Computed values

C₆CoK₂N₆Na (P2₁/c, monoclinic) by r2SCAN => stiffness matrix element C46 0.5 GPa
AuF (P21/m) by r2SCAN+rVV10 => stiffness matrix element C44 73.5 GPa, stiffness matrix element C55 15.9 GPa, stiffness matrix element C66 18.5 GPa, stiffness matrix element C15 -1.4 GPa, stiffness matrix element C25 -17.5 GPa, stiffness matrix element C35 -12.6 GPa
Nb6CP2 (C2/m) by r2SCAN => stiffness matrix element C44 127 GPa, stiffness matrix element C55 124 GPa, stiffness matrix element C66 147 GPa, stiffness matrix element C15 -3.2 GPa, stiffness matrix element C25 9.9 GPa, stiffness matrix element C35 -7.3 GPa
CSiTi₃ (Cmcm, orthorhombic) by r2SCAN => stiffness matrix element C44 121 GPa, stiffness matrix element C55 140 GPa, stiffness matrix element C66 158 GPa
O₉S₂TlV (P2₁2₁2₁, orthorhombic) by r2SCAN => stiffness matrix element C44 11.1 GPa, stiffness matrix element C55 26.3 GPa, stiffness matrix element C66 19.1 GPa
CuRbS₄Sm₂ (Cmcm, orthorhombic) by r2SCAN => stiffness matrix element C11 114 GPa, stiffness matrix element C12 35.2 GPa, stiffness matrix element C13 25.1 GPa, stiffness matrix element C22 83.4 GPa, stiffness matrix element C23 39.9 GPa, stiffness matrix element C33 102 GPa
L12 Fe₃Ga by r2SCAN => stiffness matrix element C11 199 GPa, stiffness matrix element C12 162 GPa, stiffness matrix element C44 131 GPa
C3H10Cd2N2Se2 (Cmc21) by r2SCAN+rVV10 => stiffness matrix element C44 6.0 GPa, stiffness matrix element C55 4.8 GPa, stiffness matrix element C66 4.1 GPa
LuNi4Au (F-43m) by r2SCAN => stiffness matrix element C11 265 GPa, stiffness matrix element C12 123 GPa, stiffness matrix element C44 85.2 GPa
Ga₄NbO₈ (C2/m, monoclinic) by r2SCAN => stiffness matrix element C44 60.3 GPa, stiffness matrix element C55 65.8 GPa, stiffness matrix element C66 97.4 GPa, stiffness matrix element C15 -29.0 GPa, stiffness matrix element C25 -30.0 GPa, stiffness matrix element C35 -20.1 GPa
Cu₃S₃SeSi (Cm, monoclinic) by r2SCAN => stiffness matrix element C46 -0.2 GPa
CaF₆Rh (R3̄, rhombohedral) by r2SCAN => stiffness matrix element C15 7.5 GPa
AlF₅V (Immm, orthorhombic) by r2SCAN+U => stiffness matrix element C11 269 GPa, stiffness matrix element C12 70.3 GPa, stiffness matrix element C13 24.0 GPa, stiffness matrix element C22 178 GPa, stiffness matrix element C23 18.1 GPa, stiffness matrix element C33 359 GPa
hexagonal perovskite rubidium magnesium hydride (P6₃/mmc, hexagonal) by r2SCAN => stiffness matrix element C11 70.2 GPa, stiffness matrix element C12 16.1 GPa, stiffness matrix element C13 8.0 GPa, stiffness matrix element C33 83.4 GPa, stiffness matrix element C44 24.5 GPa
Fe₂PSn (Pmmn, orthorhombic) by r2SCAN => stiffness matrix element C11 115 GPa, stiffness matrix element C12 64.4 GPa, stiffness matrix element C13 56.8 GPa, stiffness matrix element C22 193 GPa, stiffness matrix element C23 61.5 GPa, stiffness matrix element C33 178 GPa
O₆Sr₂VZr (P2₁/c, monoclinic) by r2SCAN+U => stiffness matrix element C44 82.5 GPa, stiffness matrix element C55 84.7 GPa, stiffness matrix element C66 69.4 GPa, stiffness matrix element C15 8.7 GPa, stiffness matrix element C25 -2.7 GPa, stiffness matrix element C35 2.4 GPa
AlAu₄Ti (C2/m, monoclinic) by r2SCAN => stiffness matrix element C11 255 GPa, stiffness matrix element C12 142 GPa, stiffness matrix element C13 123 GPa, stiffness matrix element C22 180 GPa, stiffness matrix element C23 139 GPa, stiffness matrix element C33 198 GPa
CoGa2GeO6 (C2/c) by r2SCAN+U => stiffness matrix element C11 308 GPa, stiffness matrix element C12 109 GPa, stiffness matrix element C13 129 GPa, stiffness matrix element C22 295 GPa, stiffness matrix element C23 135 GPa, stiffness matrix element C33 344 GPa
O₆Pt₂Sc (P3̄1m, trigonal) by r2SCAN => stiffness matrix element C11 321 GPa, stiffness matrix element C12 177 GPa, stiffness matrix element C13 145 GPa, stiffness matrix element C33 186 GPa, stiffness matrix element C44 95.4 GPa, stiffness matrix element C15 2.1 GPa
AlF₇MgNa₂ (Imma, orthorhombic) by r2SCAN => stiffness matrix element C44 52.4 GPa, stiffness matrix element C55 36.6 GPa, stiffness matrix element C66 50.7 GPa
Al₁₄Ca₁₃ (C2/m, monoclinic) by r2SCAN => stiffness matrix element C11 78.9 GPa, stiffness matrix element C12 30.2 GPa, stiffness matrix element C13 20.7 GPa, stiffness matrix element C22 69.3 GPa, stiffness matrix element C23 26.3 GPa, stiffness matrix element C33 84.0 GPa
Fe₂Mn₃O₂₄P₆Ti (P1, triclinic) by r2SCAN+U => stiffness matrix element C24 -1.6 GPa, stiffness matrix element C25 -13.6 GPa, stiffness matrix element C26 0.6 GPa, stiffness matrix element C34 -1.5 GPa, stiffness matrix element C35 -14.5 GPa, stiffness matrix element C36 0.4 GPa
As₃Cs₅Si (Pnma, orthorhombic) by r2SCAN+rVV10 => stiffness matrix element C11 35.7 GPa, stiffness matrix element C12 14.4 GPa, stiffness matrix element C13 7.1 GPa, stiffness matrix element C22 32.2 GPa, stiffness matrix element C23 13.0 GPa, stiffness matrix element C33 26.2 GPa
Cs₂F₄Sn (Cmcm, orthorhombic) by r2SCAN => stiffness matrix element C44 7.6 GPa, stiffness matrix element C55 5.3 GPa, stiffness matrix element C66 10.9 GPa